HSE06 gives monoclinic RbCd2ScBr8 in #12 a calculated least direct gap of 3.68 eV, a calculated band gap with spin-orbit coupling of 3.44 eV and a calculated least direct gap with spin-orbit coupling of 3.63 eV. r2SCAN gives tetragonal MnRh6Zn in #123 a mean Bader basin volume (Mn) of 9.7 Å³, a mean Bader basin volume (Rh) of 14.9 Å³ and a mean Bader basin volume (Zn) of 10.2 Å³. r2SCAN gives tetragonal Sc2MgCo5B2 in #127 a mean Bader basin volume (Sc) of 9.8 Å³, a mean Bader basin volume (Mg) of 5.2 Å³, a mean Bader basin volume (Co) of 14.8 Å³ and a mean Bader basin volume (B) of 8.4 Å³. r2SCAN gives monoclinic ordered CaHf0.5Zr0.5As2 in #10 a states at Fermi level with spin-orbit coupling of 0.12 per eV per atom. r2SCAN predicts that YAg3S3 in R-3 (remark: without LO-TO splitting) has a highest zone-center phonon of 306 cm-1. r2SCAN predicts that SrTiSi2O7 in Cmcm has an electron density of states mass of 7.4 m_e, an effective density of conduction states at 300 K of 5.1e+20 per cm³, a distance to the next conduction band of 0.00 eV, a hole mass of 1.6 m_e, a hole density of states mass of 4.9 m_e and an effective density of valence states at 300 K of 2.8e+20 per cm³. r2SCAN gives tetragonal MgSr2Al7 in #115 a resistivity from phonons at 300 K (in the basal plane) of 12.07 μΩ cm, a resistivity from phonons at 300 K (along c) of 85.77 μΩ cm, an electron-phonon coupling constant λ of 0.206 and an electrons' mean free path at 300 K of 18.80 nm. r2SCAN gives half-Heusler TiCoSb (T = 300 K) a frequency below which heat is carried in 100 nm grains (50%) of 108 cm-1 and a frequency below which heat is carried in 100 nm grains (90%) of 225 cm-1. r2SCAN gives a neutral vacancy on the scandium sublattice in rhombohedral Sc2C in #166 (36-atom host supercell) a mean outward shift of the defect site's first shell of neighbours of 0.233 Å and a largest shift of a host atom of 0.255 Å. r2SCAN predicts that orthorhombic MgRh2P in #63 has a colour CIELAB (L*) of 70, a colour CIELAB (a*) of 1, a colour CIELAB (b*) of -1 and a colour CIELAB (C*) of 1. r2SCAN with HSE06 band edges gives substitutional lithium on the strontium site in orthorhombic Sr(OH)2 in #62 (at the chemical potential limit most favorable to the defect) (remark: further charges may be stable) a formation energy with Fermi level at valence band top (charge 0) of 1.93 eV and a formation energy with Fermi level at valence band top (charge -1) of 3.75 eV. r2SCAN+rVV10 predicts that Au(111)/W2C(111) has a work of separation of 2.89 J/m², a work of adhesion (at most twice the metal's surface energy) of 2.45 J/m², a contact angle of 0 degrees and a spacing of 1.76 Å. r2SCAN+rVV10 with dielectric-dependent hybrid r2SCAN band edges gives the InN(10-10) (P63mc)/GaN(11-20) (P63mc) interface (remark: this method missed its lab check) a valence offset (film less substrate) of 0.86 eV and a conduction offset (film less substrate) of -2.06 eV. In experiments on the interface of GaN with InN, the valence band offset is 0.93 eV (in size, heterojunction listed as InN/GaN; depends on growth order, in-situ XPS). In experiments on the interface of GaN with InN (wurtzite), the conduction band offset is 2.22 eV (in size, (0001) face). r2SCAN gives orthorhombic CaMg4Ag2 in #65 a field gradient Vzz (Ca) of 0.98 ×10²¹ V/m², a field gradient's asymmetry (Ca) of 0.23, a quadrupole coupling size (Ca) of 0.968 MHz, a highest NQR line (Ca) of 0.206 MHz, a field gradient Vzz (Ag) of -5.25 ×10²¹ V/m² and a field gradient's asymmetry (Ag) of 0.03. r2SCAN predicts that tetragonal LaCeSe2F2 in #99 has an energy above hull of 4 meV/atom, a cohesive energy of 5.74 eV/atom and a density of 6.46 g/cm³. r2SCAN predicts that Y2PtCu3Al4 in P-4m2 has a width of hyperbolic range of 0.00 eV and a mean interband ε2 from 800 to 2500 nm of 35. PET-OMat-S (machine-learned potential) gives trigonal PbSi4C4Sn in #156 (using the GeSi4C4Sn cell parameters) a lowest optical phonon at the zone centre (negative if imaginary) of -143.8 cm⁻¹. PBEsol predicts that tetragonal WB has a shear modulus of 217 GPa and a Young's modulus of 542 GPa. Experimentally, WB (β, orthorhombic Bf CrB-type, Cmcm) has a Young's modulus of 608 GPa. r2SCAN predicts that orthorhombic Mg3Ga8Al2Sn3P16 in #31 has a magnetic moment of 0.0 μB/atom. LAK gives orthorhombic BaHgS2 in #26 a formation energy of -1.3 eV/atom. SG4 predicts that trigonal In6P3AsSb2 in #156 (uniaxial [1-100] strain of -0.5%) has a lowest optical phonon at the zone centre (negative if imaginary) of 19.77 cm⁻¹. r2SCAN predicts that LaMgCu4 in F-43m (remark: metallic, and in good metals electrons carry most of the heat) has a bulk over shear modulus of 2.57, a longitudinal sound speed of 4.36 km/s, a transverse sound speed of 2.21 km/s, a mean sound speed of 2.47 km/s, a Debye temperature of 289 K and a minimum lattice thermal conductivity of 0.75 W/(m K). r2SCAN gives tetragonal AgMnOTe in #129 an interband ε2 (0.5 eV) of 22, an interband ε2 (0.75 eV) of 4.0, an interband ε2 (1 eV) of 1.7, an interband ε2 (1.25 eV) of 1.1, an interband ε2 (1.5 eV) of 0.54 and an interband ε2 (2 eV) of 0.87. r2SCAN+D3(BJ)-ATM predicts that Rb2CuAgZn2Se4 in C2/m (-2.4% uniaxial strain along [100]) has a lowest optical phonon at the zone centre (negative if imaginary) of 20.75 cm⁻¹, a mean electronic relative permittivity of 5.154 and a long-wavelength refractive index (mean over directions) of 2.270. r2SCAN gives LaTa7O19 in P-6c2 a mean phonon frequency (La) of 136 cm-1, a mean phonon frequency (Ta) of 179 cm-1 and a mean phonon frequency (O) of 460 cm-1. PBEsol gives Al substituting for Si in MnCo2Si in P4/mmm (1 in 8) a substitution energy of 0.1 eV. r2SCAN gives hexagonal MgAs2O6 in #193 a mean on site force constant (Mg) of 85 N/m, a mean on site force constant (As) of 636 N/m and a mean on site force constant (O) of 294 N/m. HSE06 gives tetragonal Al2CO in #122 a calculated band gap of 2.8 eV. r2SCAN predicts that orthorhombic MgPdAl3 in #62 has a shear modulus of 31.7 GPa, a Young's modulus of 84.7 GPa, a Poisson ratio of 0.34, a density of 4.00 g/cm³, a hydrostatic bulk modulus of 85.3 GPa and a universal anisotropy index of 1.1. r2SCAN+U predicts that orthorhombic NaSrTiF6 in #19 has an energy above hull of 14 meV/atom and a density of 3.41 g/cm³. r2SCAN+rVV10 gives orthorhombic CsSCN in #62 a rms displacement at 298 K (N, a) of 0.208 Å, a rms displacement at 298 K (N, b) of 0.206 Å, a rms displacement at 298 K (N, c) of 0.195 Å, a rms displacement at 298 K (S, a) of 0.199 Å, a rms displacement at 298 K (S, b) of 0.210 Å and a rms displacement at 298 K (S, c) of 0.199 Å. r2SCAN+U predicts that RbVF4 in C2/c has an other spins edge below the valence band top of 3.58 eV and an other spins edge above the conduction band bottom of 1.22 eV.